Computed values

compound	space group	theory	conventional cell volume [Å³]	number of formula units Z
U₄WMo	P6/mmm	DFT-LDA	104.5	1